First-principles data

| Compound | Symmetry | Case | Theory | Remark | Surface energy [J/m²] |
|---|---|---|---|---|---|
| LiLa3MnO7 | P2_1/m, monoclinic | (011)-oriented surface | DFT-r2SCAN | - | 1.0 |
| Hf4MoIr3 | I4/mmm | (103) surface | DFT-r2SCAN | - | 2.4 |
| Pd2AgHg | P4/mmm, tetragonal | (102)-oriented surface | DFT-r2SCAN | - | 1.1 |
| LaTaON2 (lanthanum tantalum oxynitride) | Ima2, orthorhombic | (100)-oriented surface | r²SCAN+rVV10 | - | 1.8 |
| ErRuSi | Pnma, orthorhombic | (101)-oriented surface, terminated by Er over ErSi | DFT-r2SCAN | - | 1.4 |
| Ca3Ni2Ga9 | Immm | (031) surface, no spin | DFT-r2SCAN | perhaps lowered by a distortion | 0.9 |
| Cs2HfW2TeO12 | C2/m, monoclinic | (112)-oriented surface | DFT-r2SCAN | - | 1.0 |
| Ni2Be2P | P3m1, trigonal | (11-20)-oriented surface, NM calculation | DFT-r2SCAN | - | 1.8 |
| RbTl3(IO3)6 | P-1, triclinic | (10-1)-oriented surface | DFT-r2SCAN | may be polar | 0.3 |
| FeGaO3 | R-3 | (0001) surface | DFT-r2SCAN | - | 1.3 |
| InTi2Se4 | Fd-3m | (311) surface | DFT-r2SCAN | - | 0.4 |
| NbRhP | Pnma, orthorhombic | (210)-oriented surface, terminated by P over Nb | DFT-r2SCAN | - | 1.7 |
| Ca2Au3As | Cmce, orthorhombic | (131)-oriented surface | DFT-r2SCAN | - | 0.8 |
| MnFeAs | P-62m, hexagonal | (10-11)-oriented surface | DFT-r2SCAN | - | 1.0 |
| Li2SnO3 (lithium stannate) | Cmc2_1, orthorhombic | (100)-oriented surface, film 10.1 angstroms in thickness | r²SCAN+rVV10 | doubtful: it includes the strain energy of another functional's geometry | 0.8 |
| Ti2TaSn | Cmcm, orthorhombic | (130)-oriented surface | DFT-r2SCAN | - | 2.0 |
| Sr2CeO4 (distrontium cerate) | Pbca, orthorhombic | (110)-oriented surface | DFT-r2SCAN | - | 0.9 |
| Au5Ag2 | C2/c, monoclinic | (001)-oriented surface, film 14.9 angstroms in thickness | HISS | doubtful: it includes the strain energy of another functional's geometry | 1.0 |
| SrNiF6 | R-3m, rhombohedral | (11-20)-oriented surface, terminated by 2 F over SrNiF2 | r²SCAN+U | - | 0.3 |
| Ag3VO4 (silver orthovanadate) | I-42m, tetragonal | (101)-oriented surface | DFT-r2SCAN | - | 0.5 |
| LaCuRhGe2 | I-4m2, tetragonal | (100)-oriented surface, film 4.2 angstroms in thickness | DFT-PBEsol | - | 1.3 |
| TiRu4Al3 | I4/mmm, tetragonal | (101)-oriented surface, terminated by half a layer of Al over Ru, Al, Ru and Ti | DFT-r2SCAN | - | 2.9 |
| Ag8Cu | P-1, triclinic | (001)-oriented surface, film 6.1 angstroms in thickness | DFT-PBEsol | - | 1.2 |
| Si2NCl5 | P2_1/c, monoclinic | (010)-oriented surface, terminated by Cl over Cl and Cl | r²SCAN+rVV10 | - | 0.1 |
| Cs2PbCl2Br2 | I4/mmm | (100) surface, 8.4 Å film | DFT-r2SCAN | - | 0.1 |
| Sc2Hf3Ir3Cu2Sn2Sb3 | Imm2, orthorhombic | (071)-oriented surface | DFT-r2SCAN | may be polar | 1.8 |
| Rb2KOCl | Cmcm, orthorhombic | (100)-oriented surface, film 4.1 angstroms in thickness | AM05 | doubtful: it includes the strain energy of another functional's geometry | 0.2 |
| Ta5GaSn2 | I4/mcm, tetragonal | (411)-oriented surface | DFT-r2SCAN | - | 2.0 |
| Mg2CdTe3 | Cc, monoclinic | (101)-oriented surface | DFT-r2SCAN | - | 0.3 |
| K3Zr(SO4)F5·H2O | P2_1/c, monoclinic | (021)-oriented surface, terminated by H (out of K2FH) over O (out of OF), K, H, F (out of OF), OF, KOF, OF, K2F (out of K2FH) and S | DFT-r2SCAN | - | 0.2 |
| InNb3S6 | P63/mcm | (0001) surface, ending in half a plane of In over 3 S | DFT-r2SCAN | - | 0.1 |
| irarsite (IrAsS) | P2_13, cubic | (110)-oriented surface | r²SCAN+rVV10 | - | 2.2 |